DFT results

When Ba<sub>3</sub>Si<sub>6</sub>N<sub>2</sub>O<sub>12</sub> in P-3, trigonal is calculated with GGA-PBEsol, the conventional cell volume is 314.2 Å³, the number of atoms in the cell is 23 and the volume per atom is 13.66 Å³.
When zinc-blende CdS in F-43m is calculated with Stillinger-Weber (force field), the conventional cell volume (8 atoms) is 198.7 Å³ and the volume per atom is 24.83 Å³.
When ZnSr<sub>2</sub>N<sub>2</sub>O<sub>8</sub> in C2/m, monoclinic is calculated with MACE-MPA-0 (machine-learned potential), the conventional cell volume (26 atoms) is 362.5 Å³.
When SrP in P-62m, hexagonal is calculated with r2SCAN+rVV10, the conventional cell volume (12 atoms) is 337.7 Å³.
We ran r2SCAN+D3(BJ) on Pd<sub>2</sub>Cs<sub>4</sub>TeSe<sub>3</sub> in Pm, monoclinic and found that its conventional cell volume is 334.1 Å³ and its number of formula units Z is 1.
We ran r2SCAN+rVV10 on Ga<sub>3</sub>PSb<sub>2</sub> in Imm2, orthorhombic and found that its conventional cell volume (12 atoms) is 305.0 Å³ and its volume per atom is 25.42 Å³.
When C<sub>10</sub>H<sub>10</sub>Br<sub>4</sub>N<sub>2</sub>Zn in P2<sub>1</sub>/c, monoclinic is calculated with rVV10, the conventional cell volume is 1471 Å³, the number of formula units Z is 4 and the volume per atom is 13.62 Å³.
We ran r2SCAN+rVV10 on Ga4P4Se3S13 in P1 and found that its conventional cell volume is 574.3 Å³ and its number of atoms in the cell is 24.